Calculated properties

H-phase AlCTi2, dilute Sb dopant
functional: r2SCAN
remark: it replaces Al; with a chemical potential of -0.83 eV for the replaced atom
heat of solution from its element: -1.61 eV

Ti4Ni2O (Fd-3m), dilute Co solute
functional: r2SCAN
remark: it replaces Ni; with a chemical potential of -0.94 eV for the replaced atom
heat of solution from its element: -0.57 eV

La3Ni13B2 (P6/mmm), dilute Al solute
functional: r2SCAN
remark: it replaces Ni; with a chemical potential of -0.13 eV for the replaced atom
heat of solution from its element: -1.21 eV

rhombohedral Sb (R-3m), dilute W solute
functional: r2SCAN+rVV10
remark: it replaces Sb
heat of solution from its element: 3.20 eV
heat of solution at saturation: 3.20 eV
change of volume: -19.6 Å³ per solute atom
solute moment: 1.8 μB